At the hybrid DFT (HSE06) level, Ca3MgSe4 (space group Cmmm) (temperature: 300) shows a BTE-predicted c-direction phonon thermal conductivity κph at 300 K in HSE06 of 5.19 W/(m K).
At the hybrid DFT (HSE06) level, CuO₂Y (space group No. 58) (temperature: 300) shows a BTE-predicted c-direction phonon thermal conductivity κph at 300 K in HSE06 of 6.41 W/(m K).